r²SCAN predicts that amorphous Ta44Si31Hf25 oxide (remark: a learned potential made the glass) has a static dielectric constant of 13.299.
r²SCAN gives amorphous In₀.₅Sn₀.₅O₁.₇₅ (remark: a learned potential made the glass) a static dielectric constant of 16.025.
r²SCAN predicts that amorphous Si₀.₉₄B₀.₀₆O₀.₃₄N₁.₀₈ (remark: a learned potential made the glass) has a static dielectric constant of 7.720.